crystal & space group & functional & theoretical energy gap [eV] \\
\hline
cubic In1 Ni2 & Fd$\bar{3}$m, #227 & HISS & 0.00 \\